Simulation summary

SnSe5 (C2/m, No. 12), holes | HSE06 + spin-orbit coupling | S (300 K, doping 1e+18 cm⁻³): 545 uV/K | S (300 K, doping 1e+19 cm⁻³): 350 uV/K | S (300 K, doping 1e+20 cm⁻³): 173 uV/K | S (300 K, doping 1e+21 cm⁻³): 46 uV/K
BiZnBa2As (P2_1/m, No. 11), holes | HSE06 + spin-orbit coupling | S (300 K, doping 1e+18 cm⁻³): 308 uV/K | S (300 K, doping 1e+19 cm⁻³): 139 uV/K | S (300 K, doping 1e+20 cm⁻³): 51 uV/K
WAg3O3F3 (R3, No. 146), electrons in the conduction band | r²SCAN + spin-orbit coupling | S (300 K, doping 1e+18 cm⁻³): -446 uV/K | S (300 K, doping 1e+19 cm⁻³): -253 uV/K | S (300 K, doping 1e+20 cm⁻³): -92 uV/K | S (300 K, doping 1e+21 cm⁻³): -24 uV/K
Y2Mo3O12 (Pba2), electrons | r²SCAN + spin-orbit coupling | S (300 K, doping 1e+18 cm⁻³): -598 uV/K | S (300 K, doping 1e+19 cm⁻³): -400 uV/K | S (300 K, doping 1e+20 cm⁻³): -208 uV/K | S (300 K, doping 1e+21 cm⁻³): -52 uV/K